Sr3CoTa2O9 [P-3m1]
functional: r²SCAN+U
energy separation to the next valence band of the same spin: 0.05 eV

RbHgUCl6 [P-31c]
functional: r²SCAN+rVV10
energy separation to the next valence band of the same spin: 0.01 eV

Au1 K1 Pu1 S3 [No. 63]
functional: r²SCAN+rVV10
energy separation to the next valence band of the same spin: 0.23 eV

C1 Co1 Na1 O7 S1 [No. 1]
functional: r²SCAN+U
energy separation to the next valence band of the same spin: 0.25 eV

CuHgPu2O8 [Pm]
functional: r²SCAN
energy separation to the next valence band of the same spin: 0.15 eV

Eu2 Ge1 S4 [No. 11]
functional: r²SCAN
energy separation to the next valence band of the same spin: 0.00 eV
separation of the valence-band edges of the two spin channels: 2.25 eV

FrLiCm2O4 [No. 63]
functional: r²SCAN
energy separation to the next valence band of the same spin: 0.00 eV

Bi1 Co1 O5 P1 [No. 14]
functional: r²SCAN+U
energy separation to the next valence band of the same spin: 0.00 eV

Co1 I6 Np1 [No. 12]
functional: r²SCAN+U+rVV10
energy separation to the next valence band of the same spin: 0.05 eV

NaPbFeO4 [Pmc21]
functional: r²SCAN+U
energy separation to the next valence band of the same spin: 0.00 eV

Tl2NpGeS4 [P2/m]
functional: r²SCAN+rVV10
energy separation to the next valence band of the same spin: 0.40 eV

Nb1 O6 Sr2 V1 [No. 87]
functional: r²SCAN+U
energy separation to the next valence band of the same spin: 0.00 eV

H1 Li2 O2 V1 [No. 164]
functional: r²SCAN
energy separation to the next valence band of the same spin: 0.06 eV

Ag1 In1 Mn1 Te3 [No. 8]
functional: r²SCAN+rVV10
energy separation to the next valence band of the same spin: 0.17 eV

Cu1 F12 Hg3 Rb4 [No. 139]
functional: r²SCAN
energy separation to the next valence band of the same spin: 0.49 eV

Ba2 Cs1 Np1 O5 [No. 71]
functional: r²SCAN
energy separation to the next valence band of the same spin: 0.27 eV